DFT results

According to r²SCAN+rVV10 with HSE06 band edges, Sb_Te in 3R-MoTe2 (on the 3a site, fractional coordinates 0, 0, 0.42) has a transition level above valence band (0/-1) of 0.08 eV and a transition level below conduction band (0/-1) of 1.17 eV.

According to G0W0+BSE, vacancy-ordered double perovskite SnRb2Cl6 has a binding energy of the lowest direct exciton of 1.362 eV and a refractive index at 589 nm with excitons of 1.698. Measurements on SnRb2Cl6 (Fm-3m) find a refractive index of 1.658 (at 589 nm).

According to r²SCAN+rVV10, VSe3 in P2_1/m, #11 has a formation energy of -0.60 eV per atom.

At the PET-OMat-S (machine-learned potential) level, HfBiCuS4 in Imma, #74 shows a lowest optical phonon at the zone centre (negative if imaginary) of 38.31 cm⁻¹.

At the DFT-HSE06 level, Na2Al2O7B2 in P-31c, #163 shows a calculated band gap of 6.10 eV.

At the DFT-r2SCAN level, Mo9W2 in C2/m, #12 shows a mean interband ε2 from 800 to 2500 nm of 20.

At the DFT-r2SCAN level, PdAg2F6 in P4_2/mnm, #136 shows an energy above hull of 0.0 meV/atom, a cohesive energy of 3.11 eV/atom and a density of 5.37 g/cm³.

At the vdW-DF3-opt2 level, Ba2B6O9(OH)4 in P21 shows a calculated least direct gap of 5.39 eV.

According to r²SCAN+rVV10 with HSE06 band edges, tetragonal MoSi2(001) deposited on rhombohedral MgPdF6(01-12) (remark: this method failed a lab check: a barrier's change between two metals on one substrate) has an electron barrier of 0.59 eV and a hole barrier of 3.65 eV.

At the r²SCAN with HSE06 band edges level, Al2O3 with a crystalline Hf3V metal gate, interfacial oxygen 4.5 nm⁻² (remark: a learned potential made the glass; doubtful) shows a hole barrier of 5.137 eV.

According to DFT-PBEsol, Ga2ZnO4 in Imma, #74 has a volume of 10.3 Å³ per atom.

According to DFT-r2SCAN, Tc2FeGa3 in P4/mmm has a density of 9.25 g/cm³, an energy above competing phases of 199 meV/atom, a cohesive energy of 4.32 eV/atom and a states at Fermi level of 0.83 per eV per atom.

At the DFT-r2SCAN level, Na3InP2 in Ibam (remark: without LO-TO splitting) shows a highest zone-center phonon frequency of 294 cm⁻¹.

At the r²SCAN+rVV10 level, hexagonal WS2(0001) on a rhombohedral YOF(0001) substrate shows a work of separation of 0.27 J/m², a shortest distance across of 2.91 Å and an interface dipole of 0.01 eV.

According to DD-r²SCANH with spin-orbit coupling, K3GeTe3 in C2/c has a calculated band gap of 2.38 eV.

At the DFT-PBEsol level, Ta3NaK2O9 in P-3m1, #164 shows a mean electron effective mass of 0.39 electron masses.

At the DFT-r2SCAN level, ZnNiSc2C in P4/mmm, #123 shows a plasma frequency of 3.65 eV, a rms Fermi velocity of 3.72 ×10⁵ m/s, a resistivity times mean free path of 14.6 ×10⁻¹⁶ Ω m², a lowest plasma frequency of 3.42 eV, a highest plasma frequency of 4.07 eV and a resistivity times mean free path along best axis of 11.5 ×10⁻¹⁶ Ω m².

At the DFT-HSE06 level, Nb2PuO8 in C2/m, #12 shows a calculated band gap of 3.21 eV.

At the DFT-r2SCAN level, Pd5YLaGe2 in P4/mmm, #123 shows a resistivity times mean free path along worst axis of 23.8 ×10⁻¹⁶ Ω m².

At the DFT-HSE06 level, Rb5Li6B11O22 in C2 (on the r2SCAN structure) shows a calculated band gap of 6.11 eV.

According to DFT-r2SCAN, Y8Ge3PSe4 in R-3m, #166 has an elastic constant (C11) of 142 GPa, an elastic constant (C12) of 38.0 GPa, an elastic constant (C13) of 46.5 GPa, an elastic constant (C33) of 127 GPa, an elastic constant (C44) of 61.4 GPa and an elastic constant (C14) of -14.9 GPa.

According to DFT-HSE06, ZnHgTe2 in P-4m2, #115 has an electronic permittivity of 9.16, a refractive index of 3.03, a birefringence of 0.004, a reflectance below the gap of 0.253 and an electronic polarisability of 21.8 Å³ per formula unit.

At the r²SCAN+D4 level, Al3NPAs in P3m1, #156 shows a calculated band gap of 0.00 eV.

At the DFT-r2SCAN level, Zn6RuFe in Cmcm, #63 ([010]–[001] shear strain: +1.5%) shows a mean distance to the nearest neighbour of 2.600 Å, a shortest distance from Zn to its first shell of neighbours of 2.570 Å and a longest distance from Zn to its first shell of neighbours of 2.784 Å.